DFT results

We ran r2SCAN with HSE06 band edges on the Ru_Si defect in zinc-blende silicon carbide and found that its transition level above valence band (+2/+1) is 0.37 eV, its transition level below conduction band (+2/+1) is 1.86 eV, its transition level above valence band (+1/0) is 1.04 eV and its transition level below conduction band (+1/0) is 1.19 eV.
We ran r²SCAN on the Mg_In–Va_In center in zinc-blende indium phosphide (F-43m) (remark: Mg_In–v_In(0) can rearrange into a lower defect; the host may rearrange around Mg_In–v_In(0); Mg_In–v_In can rearrange into a lower defect) and found that its transition level above valence band (0/-3) is 0.88 eV.
When the Ta_Hf defect in o-hafnium oxide (Pca21) is calculated with HSE (remark: some electrons of Ta_Hf(-4) may be the host's own; some electrons of Ta_Hf(-5) may be the host's own; Ta_Hf(-5) may not be converged), the transition level above valence band (-4/-5) is 5.72 eV and the transition level below conduction band (-4/-5) is 0.37 eV.
When Si on Al's site in ZnAlAsS (R3m) is calculated with r2SCAN with HSE06 band edges, the transition level above valence band (+1/0) is 2.24 eV and the transition level below conduction band (+1/0) is 0.03 eV.